Computed values

At the r²SCAN level, a neutral O vacancy in LaTiO3 (space group R-3c) (30-atom cell) shows a DOS within ~0.4 eV of E_F of 0.474 states/eV per atom.
According to DFT-LDA, In6GaZn17La6 (space group C2) has a DOS within ~0.4 eV of E_F of 0.429 states/eV per atom.
According to r²SCAN, Fe3Ti2Sc (space group P4/mmm) has a DOS within ~0.4 eV of E_F of 0.699 states/eV per atom.
At the DFT-LDA level, a vanadium atom occupying a niobium lattice site in Z phase (CrNbN) (x_V = 25%) shows a DOS within ~0.4 eV of E_F of 0.465 states/eV per atom.
At the BEEF-vdW level, NiHf4Si (space group I422) shows a DOS within ~0.4 eV of E_F of 1.044 states/eV per atom.
According to rVV10, Pt2V2S3Se5 (space group P1) (remark: doubtful: the moment doesn't fit the electron count, so bands are partly filled on this k-mesh) has a DOS within ~0.4 eV of E_F of 0.447 states/eV per atom, a spin polarisation in the vicinity of the Fermi level of 53.59 % and a largest single-site spin moment (m_max) of 0.996 μB.
At the HSE level, In3Cu8Hf (space group Cm) shows a DOS within ~0.4 eV of E_F of 0.212 states/eV per atom.
According to HSEsol, AgZr4 (space group I4/mmm) has a DOS within ~0.4 eV of E_F of 0.775 states/eV per atom.
At the HSE level, Ti4SiN2 (space group Cmcm) shows a DOS within ~0.4 eV of E_F of 0.382 states/eV per atom.
According to rev-vdW-DF2, Sc3S4 (space group P-1) has a DOS within ~0.4 eV of E_F of 0.319 states/eV per atom.
According to MN15-L, a neutral N vacancy (site 2 of 4) in ZrTi4NbN6 (space group P2/m) (24-atom cell) has a DOS within ~0.4 eV of E_F of 0.409 states/eV per atom.
At the r²SCAN level, CuPd2Y3 (space group P-3m1) shows a DOS within ~0.4 eV of E_F of 0.625 states/eV per atom.
At the LDA+SOC level, Cr2LaSi2C (space group P4/mmm) shows a DOS within ~0.4 eV of E_F of 0.774 states/eV per atom.
According to r²SCAN, Mn substituting for Ni (site 3 of 3) in La2Ni3P4 (space group P-4m2) (1 in 12) has a DOS within ~0.4 eV of E_F of 0.386 states/eV per atom, a spin polarisation in the vicinity of the Fermi level of -5.59 %, a total spin magnetic moment of the cell of 4.081 μB and a largest single-site spin moment (m_max) of 3.503 μB.
At the GGA-PBEsol level, BaCaMg6La4 (space group I4/mmm) shows a DOS within ~0.4 eV of E_F of 0.981 states/eV per atom, a Voigt–Reuss–Hill shear modulus of 18.37 GPa, a Hill Young's modulus E_H of 45.70 GPa, a highest zone-center phonon frequency of the computed cell of 202.2 cm⁻¹, a mixing enthalpy with respect to P4/mmm BaMg3La2 and P4/mmm CaMg3La2 of 4.591 meV atom⁻¹ and a Hill-averaged Poisson ratio of 0.244.
According to r²SCAN+rVV10, V_Au (q = 0) in Au2Co3Ta2 (space group R-3m) (28-atom supercell) (remark: doubtful: the cells may be in different spin or electronic states, so their differences needn't come from the stated change) has a DOS within ~0.4 eV of E_F of 0.538 states/eV per atom.
According to HISS, a neutral Xe interstitial in La3Rh2Pt7 (space group C2/m) (36-atom cell) has a DOS within ~0.4 eV of E_F of 0.445 states/eV per atom.
According to HSE03, Al3RhHf2 (space group R-3m) has a DOS within ~0.4 eV of E_F of 0.582 states/eV per atom.
At the DFT-LDA level, In2AlN2As (space group Imm2) shows a DOS within ~0.4 eV of E_F of 0.045 states/eV per atom.
At the MVS level, Cu2Ni3Co (space group P-3m1) shows a DOS within ~0.4 eV of E_F of 1.007 states/eV per atom, a spin polarisation in the vicinity of the Fermi level of -70.99 % and a largest single-site spin moment (m_max) of 2.008 μB.
According to optB88-vdW, Na_Zr in Pd3ZrGe2 (space group Pmc2_1) (site fraction 1/4) has a DOS within ~0.4 eV of E_F of 0.477 states/eV per atom.
According to r²SCAN, Ir_Cu in θ-CuAl2 (x_Ir = 6.25%) has a DOS within ~0.4 eV of E_F of 0.349 states/eV per atom.
According to DFT-LDA, O_N in ZrScN2 (space group R-3m) (site fraction 1/14) has a DOS within ~0.4 eV of E_F of 0.247 states/eV per atom.
According to r²SCAN+SOC, V_Sb (q = 0) (site 3 of 3) in Pd3CaSr2Sb4 (space group P-4m2) (30-atom supercell) has a DOS within ~0.4 eV of E_F of 0.406 states/eV per atom.
According to HSE, MnNi4Si5Ge (space group Cm) has a DOS within ~0.4 eV of E_F of 0.258 states/eV per atom, a spin polarisation in the vicinity of the Fermi level of -14.91 % and a largest single-site spin moment (m_max) of 4.309 μB.
According to BEEF-vdW, Pd3Al (space group R-3m) has a DOS within ~0.4 eV of E_F of 0.768 states/eV per atom.
At the GGA-PBEsol level, Ga substituting for Al (11-fold site) in CrPt2Al4 (space group C2/m) (1 in 24) shows a DOS within ~0.4 eV of E_F of 0.237 states/eV per atom, a total spin magnetic moment of the cell of 0.019 μB and a largest single-site spin moment (m_max) of 2.834 μB.
According to GGA-PBEsol, AlWTaTi (space group P4mm) has a DOS within ~0.4 eV of E_F of 0.567 states/eV per atom and a highest zone-center phonon frequency of the computed cell of 331.4 cm⁻¹.
According to optB86b-vdW, L12 Ni3Sn (space group Pm-3m) has a DOS within ~0.4 eV of E_F of 0.853 states/eV per atom.
At the LDA+SOC level, AuCo2Hf (space group P4/mmm) shows a DOS within ~0.4 eV of E_F of 0.863 states/eV per atom, a largest single-site spin moment (m_max) of 0.495 μB and a largest single-atom μ_orb (magnitude) of 0.029 μB.
According to GGA-PBEsol, Ni_Fe (q = 0) (next to 2 Co and 10 Ni) in Ni6PtCo2Fe3 (space group Pmm2) (48-atom supercell) has a DOS within ~0.4 eV of E_F of 0.885 states/eV per atom, a spin polarisation in the vicinity of the Fermi level of -47.34 %, a total spin magnetic moment of the cell of 60.06 μB and a largest single-site spin moment (m_max) of 2.817 μB.
According to HISS, a neutral Ti vacancy (site 2 of 2) in Zr2Ti3C5 (space group R-3m) (40-atom cell) has a DOS within ~0.4 eV of E_F of 0.179 states/eV per atom.